rhombohedral NaTaO3 [R-3, no. 148] was studied in HSE06+BSE, where its binding energy of the lowest direct exciton equals 1.616 eV, its energy of the lowest bright exciton equals 4.732 eV and its refractive index at 589 nm with excitons equals 2.001.

Within HSE06+BSE, keatite (SiO2) (+3.6% shear strain between [001] and [110]) is found to have a binding energy of the lowest direct exciton of 1.275 eV and a refractive index at 589 nm with excitons of 1.555. In the lab, unstrained SiO2 (quartz, P3121) shows a refractive index of 1.553 (at 589.3 nm, 293 K). In the lab, unstrained SiO2 (α-quartz, P3121) shows an exciton binding energy of 0.6 eV (single crystal, approximate, absorption edge minus first exciton peak).